Computed values

formula, symmetry, theory, remark, result
Fe6LaCaBa4O16, Pmmm, r2SCAN+U, -, cell volume V 366.2 Å³; number of atoms in the cell 28
ZrKCsF6, P312, r2SCAN meta-GGA, -, unit cell volume (Z = 1) 208.4 Å³; volume per atom 23.16 Å³
MgCd5S6, C2/m, DFT (PBEsol), -, unit-cell volume (Z = 2) 464.0 Å³
LaMg2P2, P-3m1, DFT (PBE), -, unit-cell volume (Z = 1) 112.0 Å³; volume per atom 22.41 Å³
rubidium aluminate (RbAlO2), Fd-3m, PW91, -, volume of the unit cell (32 atoms) 537.6 Å³
Bi3TeS2, P-3m1, r2SCAN+rVV10, -, cell volume 360.6 Å³; number of atoms in the cell 12; volume per atom 30.05 Å³
Ni2PtTa, P4/mmm, DFT (PBEsol), -, conventional cell volume (4 atoms) 52.68 Å³; volume per atom 13.17 Å³
SnMg2GeN4, Pmn2_1, HSE06 hybrid DFT, -, conventional cell volume 202.7 Å³; number of atoms in the cell 16
AgLiK2Se2, P-4m2, DFT-LDA, -, cell volume V (Z = 1) 139.3 Å³
SrZrO3, P63/mmc, r2SCAN+rVV10, -, volume of the conventional unit cell 440.7 Å³; number of atoms in the cell 30
Cd2Zn5S7, R3m, PET-OMat-S (machine-learned potential), -, conventional cell volume (hexagonal axes) 916.5 Å³; number of formula units Z 3; volume per atom 21.82 Å³
TaLiNa2S4, P-42m, HSE06 hybrid DFT, -, unit cell volume 291.5 Å³; number of atoms in the cell 8
SnCePN, R-3m, r2SCAN+rVV10, -, unit cell volume (hexagonal axes) 506.2 Å³; number of formula units Z 6
In2Ga4P3As3, Cm, PET-OMAD-S (machine-learned potential), -, unit cell volume (24 atoms) 554.0 Å³
sodium oxide (Na2O), P6_3/mmc, MACE-MPA-0 (machine-learned potential), doubtful: it relaxed to a cell whose proportions differ from the given one's by over 8%, cell volume V 143.2 Å³; number of formula units Z 2; volume per atom 23.87 Å³
Ir4HfSc, F-43m, PET-OMat-S (machine-learned potential), -, unit cell volume (24 atoms) 404.6 Å³
Au, Fm-3m, r2SCAN meta-GGA, -, unit cell volume (4 atoms) 70.27 Å³
B4N3As, P3m1, PET-OMAD-S (machine-learned potential), -, cell volume (Z = 1) 60.01 Å³
PtNdSb, P6_3mc, r2SCAN meta-GGA, -, cell volume V 146.4 Å³; number of formula units Z 2
Ti2BiRbO6, Pm, DFT-LDA, -, unit cell volume (10 atoms) 120.9 Å³
In2CuPd3, P3m1, SevenNet-0 (machine-learned potential), -, unit cell volume 103.1 Å³; number of formula units Z 1
β-gallium(II) sulfide, -, PET-MAD-S 1.6+D3(BJ) (machine-learned potential), -, cell volume V 170.2 Å³; number of atoms in the cell 8
Sn3Na4S8, C2/c, r2SCAN meta-GGA, -, volume of the unit cell (60 atoms) 1468 Å³
BaCaSb, Pnma, r2SCAN+rVV10, -, unit cell volume 438.2 Å³; number of atoms in the cell 12
WMoZn12, R-3m, DFT (PBE), -, conventional cell volume (hexagonal axes) 683.4 Å³; number of formula units Z 3; volume per atom 16.27 Å³
TiIrGe, P-6m2, r2SCAN+rVV10, -, cell volume 44.52 Å³; number of formula units Z 1
ZnMgO2, Pmm2, rigid-ion Morse (force field), -, volume of the conventional unit cell 142.6 Å³; number of atoms in the cell 12
Fr3Sb5O9, P31m, r2SCAN+rVV10, -, volume of the unit cell (17 atoms) 436.2 Å³
NbCs3PoS3, R3m, r2SCAN+rVV10, -, volume of the unit cell (hexagonal axes) 949.9 Å³; number of formula units Z 3
Au3FeC6N6, P-31m, DFT (PBEsol), -, cell volume V (16 atoms) 250.4 Å³
RaTeO3, P2_1/m, r2SCAN meta-GGA, -, cell volume (Z = 2) 200.4 Å³
WSi3C4, P3m1, DFT (PBE), -, unit-cell volume 177.8 Å³; number of formula units Z 2